Computed values

| crystal | symmetry | method | result |
|---|---|---|---|
| Co₂ZrGe | Fm3̄m, #225 | r2SCAN | unit cell volume (16 atoms) 219.7 Å³ |
| Cu₃Zn₂Ga | P4/mmm, #123 | r2SCAN | unit cell volume (6 atoms) 76.02 Å³ |